DFT results

Calculations on C6H4F4Cl2N2 (P-1) with rVV10 yield a polycrystalline shear modulus in the Voigt-Reuss-Hill approximation of 5.94 GPa, a VRH Young's modulus of 15.37 GPa and a ν_VRH of 0.294.
With SevenNet-0 (machine-learned potential), we obtain for HfGeO₄ (I-4m2) a polycrystalline shear modulus in the Voigt-Reuss-Hill approximation of 53.80 GPa, a VRH Young's modulus of 145.9 GPa, an elastic tensor component C11 of 271.2 GPa, an elastic tensor component C12 of 106.6 GPa, an elastic tensor component C13 of 136.3 GPa and an elastic tensor component C33 of 220.0 GPa.
With PET-MAD-S 1.6 (machine-learned potential), we obtain for Sn₂LiNaI₆ (R3) a polycrystalline shear modulus in the Voigt-Reuss-Hill approximation of 6.95 GPa, a VRH Young's modulus of 17.97 GPa, an elastic tensor component C11 of 21.26 GPa, an elastic tensor component C12 of 9.82 GPa, an elastic tensor component C13 of 11.06 GPa and an elastic tensor component C33 of 24.74 GPa.
Calculations on MgGa2SnN4 (Pmm2) with DFT-LDA yield a polycrystalline shear modulus in the Voigt-Reuss-Hill approximation of 79.06 GPa, a VRH Young's modulus of 203.8 GPa, a ν_VRH of 0.289, an aggregate compressional wave velocity V_P of 6.830 km s⁻¹ and a shear sound speed (polycrystalline) of 3.720 km s⁻¹.
With SevenNet-0+D3(BJ) (machine-learned potential), we obtain for Ba2Zn2PSbO (Cm) (remark: doubtful: it relaxed to a cell whose proportions differ from the given one's by over 8%) a polycrystalline shear modulus in the Voigt-Reuss-Hill approximation of 15.91 GPa, a VRH Young's modulus of 42.37 GPa, a ν_VRH of 0.332, an aggregate compressional wave velocity V_P of 3.339 km s⁻¹, a shear sound speed (polycrystalline) of 1.676 km s⁻¹ and a Debye temperature from elastic constants of 193.9 K.
With EAM (force field), we obtain for MoNi5 (Cmmm) a polycrystalline shear modulus in the Voigt-Reuss-Hill approximation of 54.00 GPa, a VRH Young's modulus of 145.8 GPa, a ν_VRH of 0.350, an aggregate compressional wave velocity V_P of 4.988 km s⁻¹, a shear sound speed (polycrystalline) of 2.397 km s⁻¹ and a Debye temperature from elastic constants of 355.8 K.
Calculations on Ga7P2Sb5 (R3m) with PET-MAD-S 1.6+D3(BJ) (machine-learned potential) yield a polycrystalline shear modulus in the Voigt-Reuss-Hill approximation of 33.91 GPa, a VRH Young's modulus of 85.07 GPa, an elastic tensor component C11 of 106.1 GPa, an elastic tensor component C12 of 35.00 GPa, an elastic tensor component C13 of 28.49 GPa and an elastic tensor component C33 of 123.6 GPa.
Calculations on Ti6W3Co2Ni (Cmmm) with PET-OMat-S (machine-learned potential) yield a polycrystalline shear modulus in the Voigt-Reuss-Hill approximation of 56.55 GPa, a VRH Young's modulus of 152.8 GPa, an ω_max(Γ) of the simulation cell of 299.2 cm^-1, an E_mix (ref. Ti₂WCo and Ti₂WNi, both P4/mmm) of 2.911 meV atom⁻¹, a ν_VRH of 0.351 and an aggregate compressional wave velocity V_P of 5.082 km s⁻¹.
With PET-OMAD-S (machine-learned potential), we obtain for BaLi₄As₂ (R-3m) a polycrystalline shear modulus in the Voigt-Reuss-Hill approximation of 28.46 GPa, a VRH Young's modulus of 67.28 GPa, an elastic tensor component C11 of 80.03 GPa, an elastic tensor component C12 of 15.80 GPa, an elastic tensor component C13 of 11.09 GPa and an elastic tensor component C33 of 81.39 GPa.
Calculations on Ag₄Au₄Ge (I4/mmm) with MACE-MPA-0 (machine-learned potential) yield a polycrystalline shear modulus in the Voigt-Reuss-Hill approximation of 17.97 GPa, a VRH Young's modulus of 50.72 GPa, an elastic tensor component C11 of 116.8 GPa, an elastic tensor component C12 of 75.58 GPa, an elastic tensor component C13 of 90.44 GPa and an elastic tensor component C33 of 107.0 GPa.
Calculations on HgPd₇ (Fm-3m) with GFN1-xTB (tight binding) yield a polycrystalline shear modulus in the Voigt-Reuss-Hill approximation of 18.05 GPa, a VRH Young's modulus of 51.65 GPa, an elastic tensor component C11 of 136.5 GPa, an elastic tensor component C12 of 117.4 GPa, an elastic tensor component C44 of 27.63 GPa and a ν_VRH of 0.430.
Calculations on AlCuZnHf (F-43m) with HISS yield a polycrystalline shear modulus in the Voigt-Reuss-Hill approximation of 45.88 GPa, a VRH Young's modulus of 122.7 GPa, an elastic tensor component C11 of 168.4 GPa, an elastic tensor component C12 of 104.7 GPa, an elastic tensor component C44 of 58.59 GPa and a ν_VRH of 0.338.
Calculations on Ga₂PtSrSi (I4mm) with PET-MAD-S 1.6 (machine-learned potential) yield a polycrystalline shear modulus in the Voigt-Reuss-Hill approximation of 35.68 GPa, a VRH Young's modulus of 92.64 GPa, an elastic tensor component C11 of 110.9 GPa, an elastic tensor component C12 of 43.78 GPa, an elastic tensor component C13 of 66.02 GPa and an elastic tensor component C33 of 125.1 GPa.
Calculations on Y₆P₃Te₂S (C2/m) with PET-OMAD-S (machine-learned potential) yield a polycrystalline shear modulus in the Voigt-Reuss-Hill approximation of 49.78 GPa, a VRH Young's modulus of 123.0 GPa, an ω_max(Γ) of the simulation cell of 327.7 cm^-1, an E_mix (ref. Y₂PTe and Y₂PS, both R-3m) of 31.94 meV atom⁻¹, a ν_VRH of 0.235 and an aggregate compressional wave velocity V_P of 5.184 km s⁻¹.
With DFT (PBEsol), we obtain for In₃Ir₃Zr₂HfMg₃ (Imm2) a polycrystalline shear modulus in the Voigt-Reuss-Hill approximation of 52.45 GPa, a VRH Young's modulus of 140.2 GPa, an ω_max(Γ) of the simulation cell of 312.5 cm^-1, an E_mix (ref. MgZrIrIn and MgHfIrIn, both F-43m) of -0.559 meV atom⁻¹, a ν_VRH of 0.337 and an aggregate compressional wave velocity V_P of 4.466 km s⁻¹.
With DFT (PBEsol), we obtain for Al₄S₂Te₃Se (P1) a polycrystalline shear modulus in the Voigt-Reuss-Hill approximation of 17.42 GPa, a VRH Young's modulus of 42.75 GPa, an ω_max(Γ) of the simulation cell of 467.9 cm^-1, an E_mix (ref. Al₂SSe₂ and Al₂STe₂, both Imm2) of 8.148 meV atom⁻¹, a ν_VRH of 0.227 and an aggregate compressional wave velocity V_P of 3.577 km s⁻¹.
Calculations on Pb₂ZnBa (I4/mmm) with MACE-MPA-0 (machine-learned potential) yield a polycrystalline shear modulus in the Voigt-Reuss-Hill approximation of 12.16 GPa, a VRH Young's modulus of 31.93 GPa, an elastic tensor component C11 of 40.74 GPa, an elastic tensor component C12 of 18.44 GPa, an elastic tensor component C13 of 24.61 GPa and an elastic tensor component C33 of 39.60 GPa.
With SevenNet-0 (machine-learned potential), we obtain for ZrSc₄O₄ (I4/m) a polycrystalline shear modulus in the Voigt-Reuss-Hill approximation of 55.60 GPa, a VRH Young's modulus of 149.5 GPa, an elastic tensor component C11 of 215.4 GPa, an elastic tensor component C12 of 109.1 GPa, an elastic tensor component C13 of 132.0 GPa and an elastic tensor component C33 of 292.7 GPa.
With PET-MAD-S 1.6 (machine-learned potential), we obtain for Ga₄PAsBiSb (Pm) a polycrystalline shear modulus in the Voigt-Reuss-Hill approximation of 32.41 GPa, a VRH Young's modulus of 80.99 GPa, a ν_VRH of 0.249, an aggregate compressional wave velocity V_P of 4.111 km s⁻¹, a shear sound speed (polycrystalline) of 2.375 km s⁻¹ and a Debye temperature from elastic constants of 265.5 K.
With PET-MAD-S 1.6 (machine-learned potential), we obtain for PbCdSn2Te3Se (Pmmm) a polycrystalline shear modulus in the Voigt-Reuss-Hill approximation of 22.54 GPa, a VRH Young's modulus of 57.59 GPa, an ω_max(Γ) of the simulation cell of 119.2 cm^-1, a ν_VRH of 0.277, an aggregate compressional wave velocity V_P of 3.264 km s⁻¹ and a shear sound speed (polycrystalline) of 1.812 km s⁻¹.
With SevenNet-l3i5 (machine-learned potential), we obtain for In₂CoZr₆ (P-62m) a polycrystalline shear modulus in the Voigt-Reuss-Hill approximation of 23.40 GPa, a VRH Young's modulus of 65.00 GPa, an elastic tensor component C11 of 125.7 GPa, an elastic tensor component C12 of 87.72 GPa, an elastic tensor component C13 of 79.24 GPa and an elastic tensor component C33 of 134.3 GPa.
Calculations on V2Mn3CoPb2 (R3m) with DFT (PBEsol) yield a polycrystalline shear modulus in the Voigt-Reuss-Hill approximation of 67.46 GPa, a VRH Young's modulus of 181.8 GPa, an elastic tensor component C11 of 290.4 GPa, an elastic tensor component C12 of 154.1 GPa, an elastic tensor component C13 of 149.8 GPa and an elastic tensor component C33 of 295.8 GPa.
With PET-OMat-S (machine-learned potential), we obtain for SnNiGd (P6₃/mmc) a polycrystalline shear modulus in the Voigt-Reuss-Hill approximation of 34.55 GPa, a VRH Young's modulus of 90.14 GPa, an elastic tensor component C11 of 149.7 GPa, an elastic tensor component C12 of 86.64 GPa, an elastic tensor component C13 of 56.40 GPa and an elastic tensor component C33 of 70.87 GPa.
Calculations on InGa4As5 (I-4m2) with GFN1-xTB (tight binding) yield a polycrystalline shear modulus in the Voigt-Reuss-Hill approximation of 25.51 GPa, a VRH Young's modulus of 66.91 GPa, an elastic tensor component C11 of 99.19 GPa, an elastic tensor component C12 of 30.76 GPa, an elastic tensor component C13 of 47.05 GPa and an elastic tensor component C33 of 83.65 GPa.